According to r2SCAN, Au<sub>5</sub>In (R32, No. 155) has a unit cell volume (hexagonal axes) of 326.7 Å³ and a number of atoms in the cell of 18. At the HSE12s level, V<sub>2</sub>Zn<sub>5</sub>Pt (C222, No. 21) (remark: doubtful: the cell isn't fully relaxed) shows a unit cell volume of 244.5 Å³, a number of formula units Z of 2 and a volume per atom of 15.28 Å³. According to r2SCAN, BaCd<sub>2</sub>O<sub>3</sub> (Immm, No. 71) has a unit cell volume of 192.4 Å³, a number of atoms in the cell of 12 and a volume per atom of 16.03 Å³. At the PBEsol level, TaTi<sub>2</sub>Co<sub>9</sub> (P-3m1, No. 164) shows a unit cell volume of 134.1 Å³, a number of formula units Z of 1 and a volume per atom of 11.17 Å³. According to PBEsol, ZrPtRuZn (F-43m, No. 216) has a unit cell volume of 247.2 Å³, a number of formula units Z of 4 and a volume per atom of 15.45 Å³. According to PBE, Ta<sub>2</sub>RePd (P4/mmm, No. 123) has a unit cell volume (4 atoms) of 66.64 Å³. According to PBEsol, Gd<sub>2</sub>O<sub>2</sub>Se (I4/mmm, No. 139) has a unit cell volume of 176.8 Å³ and a number of atoms in the cell of 10. According to BEEF-vdW, Ba<sub>5</sub>SrTe<sub>2</sub>Se<sub>4</sub> (C2/m, No. 12) has a unit cell volume of 935.3 Å³, a number of formula units Z of 2 and a volume per atom of 38.97 Å³. According to PET-OMat-S (machine-learned potential), VMoIrAu (Pmmm) has a unit cell volume (4 atoms) of 60.08 Å³. At the PET-OMATPES (a learned potential that was trained on r2SCAN), at its own relaxed structure and not DFT's level, A15 Mo3Ga (Pm-3n) shows a unit cell volume of 120.8 Å³ and a number of atoms in the cell of 8. According to r2SCAN, filled skutterudite ThOs<sub>4</sub>P<sub>12</sub> has a unit cell volume of 531.8 Å³ and a number of atoms in the cell of 34. According to r2SCAN, BaCaPd<sub>2</sub>O<sub>5</sub> (P4/nbm, No. 125) has a unit cell volume (Z = 2) of 243.7 Å³ and a volume per atom of 13.54 Å³.